Task: estimate the r²SCAN result for KSr2Si4O10F (space group P-1, triclinic).
Answer: density 3.28 g/cm³, energy above competing phases -5 meV/atom and cohesive energy 6.08 eV/atom

Task: estimate the r2SCAN+rVV10 result for Cu(SCN)2 (space group P-1, triclinic).
Answer: density 2.56 g/cm³, energy above competing phases 341 meV/atom and cohesive energy 4.80 eV/atom
In the lab, it shows a density of 2.356 g/cm³.

Q: What does r²SCAN give for Mg5ZrTa3 (space group C2/m, monoclinic) (C2/m ordering, 43% unlike pairs)?
A: The density is 6.773 g/cm³, the mean distance to the nearest neighbour is 2.850 Å, the lattice constant a is 10.78 Å, the lattice constant b is 10.19 Å, the lattice constant c is 7.145 Å and the β of the conventional cell is 109.3 °.

Q: What does r²SCAN give for Ti2Ni4Cu3 (space group P-3m1, trigonal)?
A: The density is 8.14 g/cm³.

Task: estimate the r²SCAN result for alpha-Ta2C.
Answer: density 15.01 g/cm³, cohesive energy 8.49 eV/atom and states at Fermi level 0.21 per eV per atom
Experiment gives it a density of 14.9 g/cm³ (X-ray density). Experiment gives Ta2C (hexagonal) a cohesive energy of 8.58 eV per atom (atomization energy from thermochemical data at 298 K).

Task: estimate the r2SCAN+rVV10 result for LiBaN (space group Pnma, orthorhombic).
Answer: density 4.81 g/cm³, energy above competing phases 22 meV/atom and cohesive energy 3.44 eV/atom

Q: What does r²SCAN give for CoGa3 (space group P42/mnm)?
A: The density is 7.28 g/cm³, the energy above competing phases is -31 meV/atom, the cohesive energy is 3.50 eV/atom and the states at Fermi level is 0.20 per eV per atom.

Task: estimate the r²SCAN result for Ag2ZnSiO4 (space group Pc, monoclinic).
Answer: density 5.97 g/cm³, energy above competing phases 15 meV/atom and cohesive energy 4.49 eV/atom

Q: What does r²SCAN give for Y2NiB10 (space group Pbam, orthorhombic)?
A: The density is 4.51 g/cm³, the energy above competing phases is -25 meV/atom, the cohesive energy is 6.31 eV/atom and the states at Fermi level is 0.16 per eV per atom.

Task: estimate the r2SCAN+rVV10 result for amorphous Hf0.9La0.1O1.95 (remark: a learned potential made the glass).
Answer: density 9.076 g/cm³, Young's modulus 138.279 GPa, mean coordination of the cations 6.448, mean bond length 2.145 Å and formation energy -3.739 eV/atom

Task: estimate the r²SCAN result for fluorite-type HgF2.
Answer: density 9.28 g/cm³, energy above competing phases -220 meV/atom and cohesive energy 2.35 eV/atom
Experimentally, HgF2 (Fm-3m) has a cohesive energy of 2.25 eV per atom (heats of formation).

Q: What does r2SCAN+rVV10 give for amorphous silicon strontium oxynitride (Sr/(Si+Sr) = 0.35, N/(N+O) = 0.59) (remark: a learned potential made the glass)?
A: The density is 3.565 g/cm³, the Young's modulus is 111.401 GPa, the mean coordination of the cations is 4.917, the mean bond length is 2.160 Å and the formation energy is -1.992 eV/atom.

Task: estimate the r2SCAN+rVV10 result for RbNbSe2 (space group P63/mmc, hexagonal).
Answer: density 5.89 g/cm³, energy above competing phases 59 meV/atom and cohesive energy 4.41 eV/atom

Task: estimate the r2SCAN+rVV10 result for amorphous Ge–Te (14.3 at.% Ge and 85.7 at.% Te) (remark: a learned potential made the glass).
Answer: density 5.54 g/cm³

Q: What does r²SCAN give for Er5Ir2O12 (space group C2/m)?
A: The density is 9.63 g/cm³, the energy above competing phases is 18 meV/atom and the states at Fermi level is 0.24 per eV per atom.

Task: estimate the r²SCAN result for SrLaCuSi3 (space group Cmmm, orthorhombic).
Answer: density 4.73 g/cm³, energy above competing phases 18 meV/atom, cohesive energy 4.60 eV/atom and states at Fermi level 0.41 per eV per atom

Task: estimate the a learned potential result for amorphous Ge0.26Si0.07Se0.67.
Answer: density 3.750 g/cm³, number density 30.617 atoms/nm³ and mean coordination 2.663

Q: What does r²SCAN give for amorphous Mo0.58Ti0.09N0.33 (remark: a learned potential made the glass; some cells are partly ordered)?
A: The density is 8.43 g/cm³.

Task: estimate the r2SCAN+rVV10 result for TaMoS4 (space group Cmm2, orthorhombic) (remark: elastically unstable).
Answer: density 5.90 g/cm³

Task: estimate the r²SCAN result for ordered IrIn0.5Ga0.5 (space group P4/mmm, tetragonal).
Answer: density 15.44 g/cm³, mean distance to the nearest neighbour 2.665 Å, lattice constant a 2.988 Å, lattice constant c 6.856 Å and mean distance from the In site to its 8 nearest neighbours 2.845 Å

Task: estimate the HSE06 result for CsRbCdSnTe4 (space group I222, orthorhombic).
Answer: density 5.049 g/cm³, mean distance to the nearest neighbour 3.036 Å, mean distance from Rb to its 10 nearest neighbours 3.882 Å and mean distance from Cs to its 10 nearest neighbours 3.882 Å

Task: estimate the r2SCAN+rVV10 result for PdAlGe2Ir2Te3 (space group P21/c, monoclinic).
Answer: density 9.52 g/cm³, energy above competing phases 60 meV/atom and cohesive energy 4.78 eV/atom

Q: What does r2SCAN+rVV10 give for ZnGaSbTe (space group R3m, rhombohedral)?
A: The density is 5.63 g/cm³ and the cohesive energy is 2.85 eV/atom.

Task: estimate the r²SCAN result for ScPtCu (space group I4mm).
Answer: density 10.55 g/cm³, mean distance to the nearest neighbour 2.729 Å, lattice constant a 3.386 Å, lattice constant c 8.335 Å and mean distance from the Cu site to its 10 nearest neighbours 2.775 Å